[r2SCAN+rVV10] CdAs2 [No. 92], temp. 600 K: lattice thermal conductivity = 1.8 W/(m·K), phonon thermal conductivity of the isotopically pure crystal = 1.8 W/(m·K), lattice thermal conductivity of a polycrystal with 100 nm grains = 1.1 W/(m·K), phonon thermal diffusivity Dph = 1.2 mm²/s, volumetric heat capacity at constant volume = 1.51 MJ/(m³ K), mode-heat-capacity-weighted average anharmonic linewidth as a percentage of frequency = 3.4
[r2SCAN+rVV10] PtP2O6F2 [No. 147], temp. 300 K: lattice thermal conductivity (κl) along [100] = 10 W/(m·K), lattice thermal conductivity along the b axis = 10 W/(m·K), κ_lat (c axis) = 1.6 W/(m·K)
[r2SCAN] Tb2SrS4 [No. 62], temp. 600 K: lattice thermal conductivity (κl) along [100] = 0.67 W/(m·K), lattice thermal conductivity along the b axis = 1.7 W/(m·K), κ_lat (c axis) = 0.96 W/(m·K)
[r2SCAN] TaInPdO6 [No. 102], temp. 300 K: lattice thermal conductivity (κl) along [100] = 16 W/(m·K), lattice thermal conductivity along the b axis = 16 W/(m·K), κ_lat (c axis) = 17 W/(m·K)
[r2SCAN] BaNd2CuO5 [P4/mbm], at 300 K: lattice thermal conductivity = 3.8 W/(m·K), phonon thermal conductivity of the isotopically pure crystal = 3.8 W/(m·K), lattice thermal conductivity of a polycrystal with 100 nm grains = 2.9 W/(m·K), phonon thermal diffusivity Dph = 1.6 mm²/s, volumetric heat capacity at constant volume = 2.41 MJ/(m³ K), mode-heat-capacity-weighted average anharmonic linewidth as a percentage of frequency = 2.6
[r2SCAN+rVV10] In2Ba3As4 [No. 15], temp. 300 K: lattice thermal conductivity (κl) along [100] = 1.2 W/(m·K), lattice thermal conductivity along the b axis = 1.2 W/(m·K), κ_lat (c axis) = 0.96 W/(m·K)
[r2SCAN+U+rVV10] TiCsBr3 [No. 12], temp. 300 K: lattice thermal conductivity = 0.84 W/(m·K), phonon thermal conductivity of the isotopically pure crystal = 0.85 W/(m·K), lattice thermal conductivity of a polycrystal with 100 nm grains = 0.77 W/(m·K), phonon thermal diffusivity Dph = 0.67 mm²/s, volumetric heat capacity at constant volume = 1.25 MJ/(m³ K), mode-heat-capacity-weighted average anharmonic linewidth as a percentage of frequency = 4.2
[r2SCAN+rVV10] SnBa2Sb2 [No. 36], temp. 600 K: lattice thermal conductivity = 0.61 W/(m·K), phonon thermal conductivity of the isotopically pure crystal = 0.61 W/(m·K), lattice thermal conductivity of a polycrystal with 100 nm grains = 0.53 W/(m·K), phonon thermal diffusivity Dph = 0.56 mm²/s, volumetric heat capacity at constant volume = 1.09 MJ/(m³ K), mode-heat-capacity-weighted average anharmonic linewidth as a percentage of frequency = 4.8